formula; space group; system; theory; remark; result
MgAs4 (magnesium arsenide); P4_12_12, #92; Si incorporated on the As sublattice (SiAs), site 8b at 0.07 0.68 0.8; r2SCAN with HSE06 band edges; -; "number of unpaired electrons in the +1 charge state 0.00; number of unpaired electrons in the 0 charge state 1; number of unpaired electrons in the -1 charge state 0.00"
cuprite (Cu2O); -; F incorporated on the O sublattice (FO); r2SCAN with HSE06 band edges; -; "number of unpaired electrons in the +1 charge state 0.00; number of unpaired electrons in the 0 charge state 1; number of unpaired electrons in the -1 charge state 0.00"
Mg5ZnO6 (magnesium zinc oxide); C2/m, #12; F incorporated on the O sublattice (FO), site 8j at 0.25 0.17 0.25; r2SCAN with HSE06 band edges; further charges may be stable; "number of unpaired electrons in the +1 charge state 0.00; number of unpaired electrons in the 0 charge state 1"
Pb2(SO4)F2; C2/c, #15; F self-interstitial (F(i)); r2SCAN with HSE06 band edges; further charges may be stable; "number of unpaired electrons in the 0 charge state 1; number of unpaired electrons in the -1 charge state 0.00"